According to r2SCAN+rVV10 with HSE06 band edges, F on S's site in GeSiS3 [P21/c] (site 4e at 0.05 0.66 0.9, in the growth that favours it most) (remark: further charges may be stable) has a defect formation energy ΔH$_D$,q (q = +1, E$_F$ = E$_V$) of -0.40 eV, a defect formation energy ΔH$_D$,q (q = 0, E$_F$ = E$_V$) of 1.65 eV and a defect formation energy ΔH$_D$,q (q = -1, E$_F$ = E$_V$) of 3.56 eV.

At the r2SCAN+rVV10 with HSE06 band edges level, Sb$_{\mathrm{Ge}}$ in Hg$_2$GeSiAs$_4$ [I$\bar{4}$, tetragonal] (optimal growth conditions for forming the defect) shows a defect formation energy ΔH$_D$,q (q = +1, E$_F$ = E$_V$) of 0.35 eV and a defect formation energy ΔH$_D$,q (q = 0, E$_F$ = E$_V$) of 0.45 eV.

According to r2SCAN+rVV10 with HSE06 band edges, Sr$_{\mathrm{Y}}$ in Sr$_2$YAlTe$_5$ (strontium yttrium aluminum telluride) [Cmc2$_1$, orthorhombic] (optimal growth conditions for forming the defect) (remark: further charges may be stable) has a defect formation energy ΔH$_D$,q (q = +1, E$_F$ = E$_V$) of 1.75 eV, a defect formation energy ΔH$_D$,q (q = 0, E$_F$ = E$_V$) of 1.21 eV and a defect formation energy ΔH$_D$,q (q = -1, E$_F$ = E$_V$) of 1.39 eV.

According to r2SCAN with HSE06 band edges, Sb$_{\mathrm{Sn}}$ in MgSnN$_2$ (magnesium tin nitride) [I$\bar{4}$2d, tetragonal] (Δμ from equilibrium with the host's decomposition products) (remark: further charges may be stable) has a defect formation energy ΔH$_D$,q (q = +1, E$_F$ = E$_V$) of -1.26 eV and a defect formation energy ΔH$_D$,q (q = 0, E$_F$ = E$_V$) of 0.89 eV.

At the r2SCAN with HSE06 band edges level, La$_{\mathrm{Sr}}$ in SrZnPF [P4/nmm, tetragonal] (optimal growth conditions for forming the defect) (remark: further charges may be stable) shows a defect formation energy ΔH$_D$,q (q = +1, E$_F$ = E$_V$) of -0.99 eV and a defect formation energy ΔH$_D$,q (q = 0, E$_F$ = E$_V$) of 0.70 eV.

According to r2SCAN with HSE06 band edges, Sn on In's site in BaIn2O4 [P21/c] (site 4e at 0.08 0.24 0.19, in the growth that favours it most) has a defect formation energy ΔH$_D$,q (q = +1, E$_F$ = E$_V$) of -2.20 eV and a defect formation energy ΔH$_D$,q (q = 0, E$_F$ = E$_V$) of 0.49 eV.

At the r2SCAN with HSE06 band edges level, V$_{\mathrm{N}}$ in chalcopyrite BeGeN$_2$ (Δμ from equilibrium with the host's decomposition products) shows a defect formation energy ΔH$_D$,q (q = +3, E$_F$ = E$_V$) of -0.22 eV, a defect formation energy ΔH$_D$,q (q = +2, E$_F$ = E$_V$) of -0.28 eV, a defect formation energy ΔH$_D$,q (q = +1, E$_F$ = E$_V$) of -0.30 eV, a defect formation energy ΔH$_D$,q (q = 0, E$_F$ = E$_V$) of 2.83 eV, a defect formation energy ΔH$_D$,q (q = -1, E$_F$ = E$_V$) of 6.66 eV and a defect formation energy ΔH$_D$,q (q = -2, E$_F$ = E$_V$) of 11.81 eV.

According to r2SCAN with HSE06 band edges, Mg$_{\mathrm{Ga}}$ in Ga$_3$AlN$_4$ (gallium aluminum nitride) [P$\bar{4}$3m, cubic] (optimal growth conditions for forming the defect) (remark: further charges may be stable) has a defect formation energy ΔH$_D$,q (q = 0, E$_F$ = E$_V$) of 2.12 eV and a defect formation energy ΔH$_D$,q (q = -1, E$_F$ = E$_V$) of 2.78 eV.

According to r2SCAN with HSE06 band edges, Zn$_{\mathrm{i}}$ in AgZnPO$_4$ [P2$_1$, monoclinic] (Δμ from equilibrium with the host's decomposition products) (remark: further charges may be stable) has a defect formation energy ΔH$_D$,q (q = +2, E$_F$ = E$_V$) of -1.40 eV and a defect formation energy ΔH$_D$,q (q = 0, E$_F$ = E$_V$) of 3.61 eV.

According to r2SCAN with HSE06 band edges, H$_{\mathrm{i}}$ in pyrochlore Lu$_2$Sn$_2$O$_7$ (optimal growth conditions for forming the defect) has a defect formation energy ΔH$_D$,q (q = +1, E$_F$ = E$_V$) of -1.43 eV and a defect formation energy ΔH$_D$,q (q = -1, E$_F$ = E$_V$) of 5.32 eV.

According to r2SCAN with HSE06 band edges, V$_{\mathrm{N}}$ in ZnGa$_3$ON$_3$ [P1, triclinic] (Wyckoff 1a, (x, y, z) = (0.15, 0.33, 0.44), μ$_i$ fixed by the compound's decomposition products) (remark: further charges may be stable) has a defect formation energy ΔH$_D$,q (q = +3, E$_F$ = E$_V$) of -0.65 eV, a defect formation energy ΔH$_D$,q (q = +2, E$_F$ = E$_V$) of -0.23 eV, a defect formation energy ΔH$_D$,q (q = +1, E$_F$ = E$_V$) of 0.04 eV, a defect formation energy ΔH$_D$,q (q = 0, E$_F$ = E$_V$) of 2.58 eV and a defect formation energy ΔH$_D$,q (q = -1, E$_F$ = E$_V$) of 5.53 eV.

At the r2SCAN+rVV10 with HSE06 band edges level, Br$_{\mathrm{S}}$ in Nb$_2$PS$_{10}$ [P2$_1$2$_1$2, orthorhombic] (4c site (0.19, 0.72, 0.07), most favorable growth conditions for this defect) shows a defect formation energy ΔH$_D$,q (q = +1, E$_F$ = E$_V$) of 1.31 eV, a defect formation energy ΔH$_D$,q (q = 0, E$_F$ = E$_V$) of 1.95 eV and a defect formation energy ΔH$_D$,q (q = -1, E$_F$ = E$_V$) of 2.69 eV.

At the r2SCAN with HSE06 band edges level, a Sm atom occupying a Cu lattice site in kiddcreekite Cu6SnWS8 (at the chemical potential limit most favorable to the defect) (remark: further charges may be stable) shows a defect formation energy ΔH$_D$,q (q = +2, E$_F$ = E$_V$) of 0.82 eV, a defect formation energy ΔH$_D$,q (q = +1, E$_F$ = E$_V$) of 1.77 eV and a defect formation energy ΔH$_D$,q (q = 0, E$_F$ = E$_V$) of 3.08 eV.

At the r2SCAN+rVV10 with HSE06 band edges level, As$_{\mathrm{i}}$ in InAsS$_3$ [Cmc2$_1$, orthorhombic] (optimal growth conditions for forming the defect) (remark: further charges may be stable) shows a defect formation energy ΔH$_D$,q (q = +3, E$_F$ = E$_V$) of -0.87 eV, a defect formation energy ΔH$_D$,q (q = +2, E$_F$ = E$_V$) of 0.22 eV, a defect formation energy ΔH$_D$,q (q = +1, E$_F$ = E$_V$) of 0.66 eV, a defect formation energy ΔH$_D$,q (q = 0, E$_F$ = E$_V$) of 1.81 eV and a defect formation energy ΔH$_D$,q (q = -1, E$_F$ = E$_V$) of 2.72 eV.

At the r2SCAN with HSE06 band edges level, Hf$_{\mathrm{Sm}}$ in rhombohedral SmOF (optimal growth conditions for forming the defect) shows a defect formation energy ΔH$_D$,q (q = +1, E$_F$ = E$_V$) of -3.94 eV.

At the r2SCAN+rVV10 with HSE06 band edges level, V$_{\mathrm{Se}}$ in MoSeS [P$\bar{3}$m1, trigonal] (optimal growth conditions for forming the defect) shows a defect formation energy ΔH$_D$,q (q = 0, E$_F$ = E$_V$) of 1.62 eV, a defect formation energy ΔH$_D$,q (q = -1, E$_F$ = E$_V$) of 2.39 eV and a defect formation energy ΔH$_D$,q (q = -2, E$_F$ = E$_V$) of 3.79 eV.